## non-crystalline zinc indium oxide (In/(Zn+In) = 0.29)
r²SCAN+rVV10 results
remark: a learned potential made the glass
material density: 6.103 g/cm³
modulus of elasticity in tension: 101.159 GPa
mean cationic coordination number ⟨CN⟩: 4.531
average bond length d_avg: 2.046 angstrom
E_form: -1.609 eV per atom

## tetragonal Ba2PdAu [P4/mmm, No. 123]
r2SCAN results
N(E_F) with SOC: 0.47 per eV per atom

## Ca2YAu3 [Cmmm], (130) surface, ending in half a plane of Au over Au and Ca2Y
r2SCAN results
direction-averaged surface stress (tensile positive): 0.0 N/m

## non-crystalline SiO2-B2O3-Na2O-Al2O3 (molar ratio 82.9:11.5:4.3:1.3)
r²SCAN+rVV10 results
remark: a learned potential made the glass
harmonic c_V at 500 K: 1.01 J g⁻¹ K⁻¹
harmonic c_V at 600 K: 1.08 J g⁻¹ K⁻¹

## tetragonal Cu2InBSe4 [I-4, No. 82], vacancy on the boron sublattice (V_B), in the growth that favours it most
r²SCAN with HSE06 band edges results
remark: further charges may be stable
charge-state -3 formation energy (E_F at the VB maximum): 3.88 eV

## tetragonal ErAgS2 [I4_1md, No. 109]
r²SCAN with spin–orbit coupling results
Seebeck coefficient at zero doping and T = 900 K: -146 μV K⁻¹

## monoclinic Ca3Pd2P4 [C2/m, No. 12]
r2SCAN results
calculated band gap: 0.00 eV

## cubic Pt6Ga2B [Fm-3m, No. 225]
r2SCAN results
N(E_F) with SOC: 0.37 per eV per atom